First-principles data

formula; space group; functional; result
InAl₂BiSb₂; I4̄m2; r2SCAN+rVV10; "unit cell volume 381.2 Å³; number of atoms in the cell 12"
RaIn₂H₆; R3m; PET-MAD-S 1.6 (machine-learned potential); unit cell volume (hexagonal axes, Z = 3) 587.3 Å³
B2 LuAu; Pm-3m; PET-MAD-S 1.6 (machine-learned potential); volume of the unit cell (2 atoms) 42.63 Å³
CuAsTe; P3̄m1; r2SCAN; "cell volume V (Z = 2) 149.6 Å³; volume per atom 24.93 Å³"